Calculations on Hf₂Mn₄Ga₃C₃ (C2/c) with r2SCAN yield a calculated band gap of 0.00 eV.